DFT results

With r2SCAN+U, we obtain for iron(III) tantalate (FeTaO4) (space group I41md, no. 109) a unit cell volume of 267.4 Å³ and a number of atoms in the cell of 24.

With PBEsol, we obtain for magnesium oxide (MgO) (space group R3m, no. 160) a unit cell volume (hexagonal axes, Z = 9) of 214.8 Å³.

Calculations on SrPbHfTiO6 (space group I-4, no. 82) with SevenNet-0+D3(BJ) (machine-learned potential) yield a cell volume of 259.0 Å³ and a number of formula units Z of 2.

With r2SCAN, we obtain for Cu16O7N (space group I-43m, no. 217) a conventional cell volume of 609.6 Å³, a number of formula units Z of 2 and a volume per atom of 12.70 Å³.

With HSE06, we obtain for Na3(N3)2F (space group Immm) a conventional cell volume of 270.2 Å³ and a number of atoms in the cell of 20.

Calculations on GaB2 (space group P6/mmm, no. 191) with r2SCAN yield a unit-cell volume (3 atoms) of 28.13 Å³.

With PET-MAD-S 1.6 (machine-learned potential), we obtain for TiAl3-type TaPd3 a cell volume (Z = 2) of 121.4 Å³ and a volume per atom of 15.18 Å³.

With MACE-MPA-0 (machine-learned potential), we obtain for ZrNbCO (space group P4/mmm, no. 123) a volume of the unit cell of 46.91 Å³, a number of atoms in the cell of 4 and a volume per atom of 11.73 Å³.